Calculated properties

1. sodium barium strontium arsenide (Na$_2$BaSrAs$_2$) (P-4m2, no. 115): r2SCAN+SOC unit cell volume 198.0 Å³, number of atoms in the cell 6
2. ScTi$_5$W$_2$Zn$_4$ intermetallic (I4/mmm, no. 139): PET-OMat-S (machine-learned potential) volume of the conventional unit cell 394.8 Å³, number of atoms in the cell 24, volume per atom 16.45 Å³